| Compound | Symmetry | Functional | Volume [Å³/atom] |
|---|---|---|---|
| ZrPdAg | P4/nmm | EAM (force field) | 18.7 |
| TiCu2O3 | Pmmn | r²SCAN+U+rVV10 | 12.1 |